{"formula": "La3RuN", "sg": "Pnma", "xc": "r2SCAN, from the Fermi surface", "mean plasma energy ħω_p [eV]": 2.30}
{"formula": "Ta6NbAl", "sg": "Pm-3", "xc": "r2SCAN, from the Fermi surface", "mean plasma energy ħω_p [eV]": 3.02}
{"formula": "IrSc2", "sg": "Pnma, no. 62", "xc": "r2SCAN, from the Fermi surface", "mean plasma energy ħω_p [eV]": 2.34}
{"formula": "Li4Mg2AlSi", "sg": "P-4m2", "xc": "r2SCAN, from the Fermi surface", "mean plasma energy ħω_p [eV]": 4.28}
{"formula": "BaPPt", "sg": "P-6m2, no. 187", "xc": "r2SCAN, from the Fermi surface", "mean plasma energy ħω_p [eV]": 4.66}
{"formula": "Li2PdPt", "sg": "P-6m2, no. 187", "xc": "r2SCAN+rVV10, from the Fermi surface", "mean plasma energy ħω_p [eV]": 6.70}
{"formula": "Sn3Sr5", "sg": "I4/mcm, no. 140", "xc": "r2SCAN+rVV10, from the Fermi surface", "mean plasma energy ħω_p [eV]": 0.66}
{"formula": "NbCrSi", "sg": "P-62m", "xc": "r2SCAN, from the Fermi surface", "mean plasma energy ħω_p [eV]": 1.96}
{"formula": "B4CaIr3", "sg": "P6_3/m, no. 176", "xc": "r2SCAN+rVV10, from the Fermi surface", "mean plasma energy ħω_p [eV]": 2.61}